## CaPtGa2 (Cmcm)
ab initio molecular dynamics (r²SCAN, at a learned potential's melting point) results
latent heat of melting from ab initio MD: 77.2 kJ/mol
relative volume change upon fusion: 7.3 %
volume of the solid at the calculated melting point from ab initio molecular dynamics: 20.40 Å³ per atom
DFT-MD liquid density ρ_L at the computed T_m: 7.11 g/cm3
mean self-diffusion coefficient D of the liquid at the calculated melting temperature from ab initio molecular dynamics: 0.7 10⁻⁵ cm²/s
AIMD density of states at the Fermi level of the liquid at the calculated melting point: 0.42 per eV and atom

## LaRh2Ga2 (P4/nmm)
ab initio molecular dynamics (r²SCAN, at a learned potential's melting point) results
latent heat of melting from ab initio MD: 123.5 kJ/mol
relative volume change upon fusion: 4.6 %
volume of the solid at the calculated melting point from ab initio molecular dynamics: 19.78 Å³ per atom
DFT-MD liquid density ρ_L at the computed T_m: 7.77 g/cm3
mean self-diffusion coefficient D of the liquid at the calculated melting temperature from ab initio molecular dynamics: 1.5 10⁻⁵ cm²/s
AIMD density of states at the Fermi level of the liquid at the calculated melting point: 0.54 per eV and atom

## Y2CuGe4 (Amm2)
ab initio molecular dynamics (r²SCAN, at a learned potential's melting point) results
latent heat of melting from ab initio MD: 160.3 kJ/mol
relative volume change upon fusion: 6.6 %
volume of the solid at the calculated melting point from ab initio molecular dynamics: 20.90 Å³ per atom
DFT-MD liquid density ρ_L at the computed T_m: 5.66 g/cm3
mean self-diffusion coefficient D of the liquid at the calculated melting temperature from ab initio molecular dynamics: 1.5 10⁻⁵ cm²/s
AIMD density of states at the Fermi level of the liquid at the calculated melting point: 0.44 per eV and atom

## TbAuGe (P6_3mc)
ab initio molecular dynamics (r²SCAN, at a learned potential's melting point) results
latent heat of melting from ab initio MD: 87.9 kJ/mol
relative volume change upon fusion: 6.8 %
volume of the solid at the calculated melting point from ab initio molecular dynamics: 22.77 Å³ per atom
DFT-MD liquid density ρ_L at the computed T_m: 9.76 g/cm3
mean self-diffusion coefficient D of the liquid at the calculated melting temperature from ab initio molecular dynamics: 1.9 10⁻⁵ cm²/s
AIMD density of states at the Fermi level of the liquid at the calculated melting point: 0.49 per eV and atom

## Hf5ZnSb3 (P6_3/mcm)
ab initio molecular dynamics (r²SCAN, at a learned potential's melting point) results
latent heat of melting from ab initio MD: 263.7 kJ/mol
relative volume change upon fusion: 11.7 %
volume of the solid at the calculated melting point from ab initio molecular dynamics: 21.59 Å³ per atom
DFT-MD liquid density ρ_L at the computed T_m: 10.13 g/cm3
mean self-diffusion coefficient D of the liquid at the calculated melting temperature from ab initio molecular dynamics: 0.5 10⁻⁵ cm²/s
AIMD density of states at the Fermi level of the liquid at the calculated melting point: 0.73 per eV and atom

## Zr5AlSn3 (P63/mcm)
ab initio molecular dynamics (r²SCAN, at a learned potential's melting point) results
latent heat of melting from ab initio MD: 352.8 kJ/mol
relative volume change upon fusion: 8.2 %
volume of the solid at the calculated melting point from ab initio molecular dynamics: 23.14 Å³ per atom
DFT-MD liquid density ρ_L at the computed T_m: 6.19 g/cm3
AIMD density of states at the Fermi level of the liquid at the calculated melting point: 0.88 per eV and atom